First-principles data

compound & symmetry & case & theory & binding energy (positive if they attract) (Sc_Hf(-1) + H_i(+1) → Sc_Hf–H_i(0)) [eV] & binding energy (positive if they attract) (Sc_Hf(-1) + H_i(-1) → Sc_Hf–H_i(-2)) [eV] \\
\hline
monoclinic HfO2 & P21/c & Sc on Hf's site next to interstitial H & DFT (r2SCAN) & 0.49 & -0.13 \\